DFT-HSE06 gives SrSe2 (space group I4/mcm) a high-frequency dielectric constant of 5.91, a n of 2.43, a Δn of 0.416, a normal-incidence reflectivity from ε∞ of 0.174 and a high-frequency polarizability α∞ of 12.2 Å³ per formula unit. r²SCAN+U and HSE06 gives triclinic SmMn(SeO3)2Cl (space group P-1, triclinic) a high-frequency dielectric constant of 3.29, an ε_ion of 5.43, a n of 1.81, a Δn of 0.030, a normal-incidence reflectivity from ε∞ of 0.084 and a high-frequency polarizability α∞ of 18.0 Å³ per formula unit. DFT-r2SCAN gives tetragonal NbO(PO4) (space group P4/n, tetragonal) a high-frequency dielectric constant of 3.81, an ε_ion of 7.29, a n of 1.95, a Δn of 0.029, a normal-incidence reflectivity from ε∞ of 0.104 and a high-frequency polarizability α∞ of 9.77 Å³ per formula unit. r²SCAN+U+rVV10 and PBEsol+U gives monoclinic CoBr2·2H2O (space group C2/m, monoclinic) a high-frequency dielectric constant of 3.54, an ε_ion of 5.08, a n of 1.88, a Δn of 0.164, a normal-incidence reflectivity from ε∞ of 0.094 and a high-frequency polarizability α∞ of 13.3 Å³ per formula unit. DFT-HSE06 predicts that monoclinic Na2Mo2O5(SeO3)2 (space group C2/c, monoclinic) has a high-frequency dielectric constant of 3.52, a n of 1.88, a Δn of 0.237, a normal-incidence reflectivity from ε∞ of 0.093 and a high-frequency polarizability α∞ of 25.0 Å³ per formula unit. r²SCAN and HSE06 predicts that Ba2RuF8 (space group C2/m) has a high-frequency dielectric constant of 2.28, an ε_ion of 4.03, a n of 1.51, a Δn of 0.055, a normal-incidence reflectivity from ε∞ of 0.041 and a high-frequency polarizability α∞ of 14.1 Å³ per formula unit. DFT-HSE06 predicts that CaAlF5 (space group P21/c) has a high-frequency dielectric constant of 1.93, a n of 1.39, a Δn of 0.006, a normal-incidence reflectivity from ε∞ of 0.026 and a high-frequency polarizability α∞ of 5.07 Å³ per formula unit. DFT-HSE06 predicts that Li2SrSiO4 (space group P3121) has a high-frequency dielectric constant of 2.76, a n of 1.66, a Δn of 0.005, a normal-incidence reflectivity from ε∞ of 0.062 and a high-frequency polarizability α∞ of 7.96 Å³ per formula unit. DFT-HSE06 gives MgGa2SiN4 (space group I-42m) a high-frequency dielectric constant of 4.61, a n of 2.15, a Δn of 0.015, a normal-incidence reflectivity from ε∞ of 0.133 and a high-frequency polarizability α∞ of 11.4 Å³ per formula unit. DFT-HSE06 gives Fe2O3 (space group Pna21) a high-frequency dielectric constant of 5.60, a n of 2.37, a Δn of 0.027, a normal-incidence reflectivity from ε∞ of 0.165 and a high-frequency polarizability α∞ of 7.72 Å³ per formula unit. In experiments on Fe2O3 (haematite, R-3c), the size of the birefringence is 0.28 (at 589 nm). In experiments on Fe2O3 (α, R-3c), the electronic permittivity is 7 (in the basal plane, 298 K, infrared-active phonon modes) and the refractive index is 3.05 (at 500 nm, interference layer reflectometry). DFT-HSE06 gives BiNiB3O7 (space group Aem2) a high-frequency dielectric constant of 3.91, a n of 1.98, a Δn of 0.050, a normal-incidence reflectivity from ε∞ of 0.108 and a high-frequency polarizability α∞ of 13.0 Å³ per formula unit. DFT-HSE06 predicts that triclinic C6H12MnO14P2 (space group P-1, triclinic) has a high-frequency dielectric constant of 2.53, a n of 1.59, a Δn of 0.185, a normal-incidence reflectivity from ε∞ of 0.052 and a high-frequency polarizability α∞ of 26.1 Å³ per formula unit. DFT-r2SCAN gives rhombohedral Ca2BiSbO6 (space group R3, rhombohedral) a high-frequency dielectric constant of 4.46, an ε_ion of 13.5, a n of 2.11, a Δn of 0.010, a normal-incidence reflectivity from ε∞ of 0.128 and a high-frequency polarizability α∞ of 18.2 Å³ per formula unit. r²SCAN and HSE06 predicts that Zn2MnWN4 (space group I-42m) has a high-frequency dielectric constant of 6.38, an ε_ion of 5.94, a n of 2.53, a Δn of 0.062, a normal-incidence reflectivity from ε∞ of 0.187 and a high-frequency polarizability α∞ of 15.2 Å³ per formula unit. DFT-HSE06 predicts that hexagonal BaMnS3 (space group P6_3/mmc, hexagonal) has a high-frequency dielectric constant of 8.76, a n of 2.96, a Δn of 0.808, a normal-incidence reflectivity from ε∞ of 0.245 and a high-frequency polarizability α∞ of 19.2 Å³ per formula unit. DFT-r2SCAN gives triclinic Na2CaMg3Al2S8 (space group P1, triclinic) a high-frequency dielectric constant of 3.67, a lowest Γ-point optical vibrational wavenumber of 70 cm-1, a maximum zone-center phonon frequency with LO-TO splitting of 493 cm-1 and a mean polar phonon frequency of 263 cm-1.